{"formula": "Be2SnGeAs4", "sg": "I-4", "xc": "r2SCAN", "average linear thermal expansion coefficient at 100 K [10⁻⁶/K]": 2.2, "average linear thermal expansion coefficient at 200 K [10⁻⁶/K]": 5.0, "average linear thermal expansion coefficient at room temperature [10⁻⁶/K]": 6.4, "average linear thermal expansion coefficient at 400 K [10⁻⁶/K]": 7.1, "average linear thermal expansion coefficient at 500 K [10⁻⁶/K]": 7.4, "average linear thermal expansion coefficient at 700 K [10⁻⁶/K]": 7.7}
{"formula": "GaAlN₂", "sg": "P3m1, trigonal", "xc": "r2SCAN", "average linear thermal expansion coefficient at 1000 K [10⁻⁶/K]": 5.7, "average linear thermal expansion coefficient at 1300 K [10⁻⁶/K]": 5.8}
{"formula": "ScSb₃Te₆", "sg": "R3̄m, rhombohedral", "xc": "r²SCAN+rVV10", "average linear thermal expansion coefficient at 1000 K [10⁻⁶/K]": 14.2}
{"formula": "YRh₄B₄", "sg": "P4₂/nmc, tetragonal", "xc": "r2SCAN", "average linear thermal expansion coefficient at 100 K [10⁻⁶/K]": 3.9, "average linear thermal expansion coefficient at 200 K [10⁻⁶/K]": 6.6, "average linear thermal expansion coefficient at room temperature [10⁻⁶/K]": 8.0, "average linear thermal expansion coefficient at 400 K [10⁻⁶/K]": 8.7, "average linear thermal expansion coefficient at 500 K [10⁻⁶/K]": 9.0, "average linear thermal expansion coefficient at 700 K [10⁻⁶/K]": 9.4}
{"formula": "ZrTi7N8", "sg": "Fm-3m", "xc": "r2SCAN", "average linear thermal expansion coefficient at 1000 K [10⁻⁶/K]": 10.1, "average linear thermal expansion coefficient at 1300 K [10⁻⁶/K]": 10.3}
{"formula": "V₂C", "sg": "P3̄m1, trigonal", "xc": "r2SCAN", "average linear thermal expansion coefficient at 100 K [10⁻⁶/K]": 1.8, "average linear thermal expansion coefficient at 200 K [10⁻⁶/K]": 4.2, "average linear thermal expansion coefficient at room temperature [10⁻⁶/K]": 5.4, "average linear thermal expansion coefficient at 400 K [10⁻⁶/K]": 6.1, "average linear thermal expansion coefficient at 500 K [10⁻⁶/K]": 6.4, "average linear thermal expansion coefficient at 700 K [10⁻⁶/K]": 6.9}
{"formula": "triclinic CaSi₂O₅", "xc": "r2SCAN", "average linear thermal expansion coefficient at 1000 K [10⁻⁶/K]": 10.6}
{"formula": "β-Si₃N₄", "sg": "P6₃/m, hexagonal", "xc": "r2SCAN", "average linear thermal expansion coefficient at 1300 K [10⁻⁶/K]": 3.5}